Simulation summary

compound & space group & theory & volume [Å³/atom] \\
\hline
Ce1 K2 Pu1 S4 & P2/m & r2SCAN+rVV10 & 27.4 \\